Sc3TiAs2S2 (P4/mmm) by r²SCAN -> net magnetic moment 0.00 μB per formula unit
BaI2F (P4/nmm) by rev-vdW-DF2 -> magnetic moment 0.00 μB per formula unit
CeThSi (I4/mmm) by r2SCAN+rVV10 -> magnetic moment per formula unit 0.00 μB
W2MoN5 (C222_1) by r²SCAN -> magnetic moment 0.00 μB per formula unit